Li2Ni2CoO5 [C2/m]
functional: r2SCAN+U
cell volume V: 167.2 Å³
number of atoms in the cell: 20
volume per atom: 8.360 Å³

RbICl<sub>4</sub> [I4/mcm, tetragonal]
functional: DFT (PBE)
cell volume V: 892.6 Å³
number of atoms in the cell: 24

TaCo<sub>4</sub>Al<sub>3</sub> [P4/mmm, tetragonal]
functional: MACE-MPA-0 (machine-learned potential)
cell volume V (Z = 1): 98.30 Å³
volume per atom: 12.29 Å³

ordered TiTa<sub>0.5</sub>Nb<sub>1.5</sub> [P3m1, trigonal]
functional: MACE-MPA-0 (machine-learned potential)
cell volume V (6 atoms): 107.4 Å³
volume per atom: 17.90 Å³

Na14Cu7Ti5Sn2O28 [P2/m]
functional: r2SCAN+U
cell volume V (56 atoms): 617.7 Å³

Ca11GaP9 [Iba2]
functional: r2SCAN meta-GGA
cell volume V (Z = 4): 1915 Å³
volume per atom: 22.80 Å³

scheelite-type yttrium orthovanadate
functional: PBE+U
cell volume V: 291.7 Å³
number of formula units Z: 4

BaAu [Pnma, orthorhombic]
functional: DFT (PBEsol)
cell volume V: 253.5 Å³
number of formula units Z: 4